ordered Zr0.5Ti0.5O2 in P21212; optB88-vdW; unit-cell volume: 139.0 Å³; number of atoms in the cell: 12
Nb10Ga6N in P-31m; r2SCAN; unit-cell volume: 272.0 Å³; number of formula units Z: 1
Ba2Cu7Sb in P312; r2SCAN; unit-cell volume (Z = 1): 211.3 Å³
Li4H16AsP3C4O12 in P1; MACE-MPA-0+D3(BJ) (machine-learned potential) (remark: doubtful: the cell isn't fully relaxed); unit-cell volume (Z = 1): 415.3 Å³
tetragonal SrHfO3 in I4/mcm; MACE-MPA-0+D3(BJ) (machine-learned potential); unit-cell volume (Z = 4): 274.0 Å³; volume per atom: 13.70 Å³
CdHg2SeTe2 in Cmc21; Stillinger-Weber (force field); unit-cell volume: 760.7 Å³; number of formula units Z: 4
AlB3N4 in P-6m2; SevenNet-l3i5+D3(BJ) (machine-learned potential); unit-cell volume (Z = 1): 93.78 Å³; volume per atom: 11.72 Å³
LaScTa2O8 in Cm; PBEsol; unit-cell volume: 319.2 Å³; number of formula units Z: 2
Sc2AlO in P63/mmc; MACE-MPA-0 (machine-learned potential); unit-cell volume (Z = 2): 125.9 Å³
Rb2Sn2PSb in P3m1; MS2; unit-cell volume: 210.0 Å³; number of formula units Z: 1; volume per atom: 34.99 Å³
ordered CsSbS0.5Se1.5 in P1; PET-OMAD-S (machine-learned potential); unit-cell volume: 308.9 Å³; number of atoms in the cell: 8
Ba3Ti2SnO9 in Amm2; MACE-MPA-0 (machine-learned potential); unit-cell volume (Z = 2): 409.4 Å³; volume per atom: 13.65 Å³
ZnSc2Al2O7 in R3m; r2SCAN; unit-cell volume (hexagonal axes, Z = 3): 382.7 Å³; volume per atom: 10.63 Å³
Ba3Hf2O7 in I4/mmm; r2SCAN; unit-cell volume: 379.9 Å³; number of atoms in the cell: 24
Ta4MoSSe9 in R3m; rVV10; unit-cell volume (hexagonal axes, 45 atoms): 1001 Å³
Ti8NbVCo2 in I4/mmm; MACE-MPA-0 (machine-learned potential); unit-cell volume: 370.1 Å³; number of atoms in the cell: 24; volume per atom: 15.42 Å³
Ti4AuC2As in P-6m2; PET-OMat-S (machine-learned potential); unit-cell volume: 109.5 Å³; number of formula units Z: 1
Mg2Si in Fm-3m; r2SCAN; unit-cell volume: 253.3 Å³; number of atoms in the cell: 12
ordered Mg0.5Hg0.5MnS0.5Te1.5 in Pm; PBEsol (remark: not the ground state); unit-cell volume (8 atoms): 235.9 Å³; volume per atom: 29.48 Å³
Cu2MnPbS4 in I-42m; MS2; unit-cell volume: 337.4 Å³; number of atoms in the cell: 16; volume per atom: 21.08 Å³
SrMgBiH in P-3m1; PBEsol; unit-cell volume (Z = 2): 197.6 Å³
Tl2SiSe3 in P-1; r²SCAN+rVV10; unit-cell volume (12 atoms): 342.5 Å³
LiBO2 in I-42d; PBE; unit-cell volume (Z = 4): 117.1 Å³
Ba3CeSe7 in Imm2; r²SCAN+rVV10; unit-cell volume (Z = 2): 681.1 Å³
InAl3P3As in Pmm2; MACE-MPA-0 (machine-learned potential); unit-cell volume: 181.6 Å³; number of atoms in the cell: 8; volume per atom: 22.70 Å³
Ta2WMn in Pmma; PBEsol; unit-cell volume: 122.3 Å³; number of formula units Z: 2
KRb3Li4Te4 in I4mm; PET-MAD-S 1.6+D3(BJ) (machine-learned potential); unit-cell volume: 736.5 Å³; number of formula units Z: 2
Ge2Se3 in P21/c; r²SCAN+rVV10; unit-cell volume: 519.2 Å³; number of atoms in the cell: 20
Mg2CdCl6 in P-31m; PBEsol+D3(BJ); unit-cell volume (Z = 1): 196.2 Å³; volume per atom: 21.80 Å³
ordered InP0.5Sb0.5 in P3m1; PBEsol; unit-cell volume: 357.7 Å³; number of atoms in the cell: 12
Li2ZnGeS4 in I-42m; rev-vdW-DF2; unit-cell volume (16 atoms): 317.8 Å³; volume per atom: 19.86 Å³
CuFeRhO4 in C2221; r²SCAN+U; unit-cell volume: 594.7 Å³; number of formula units Z: 8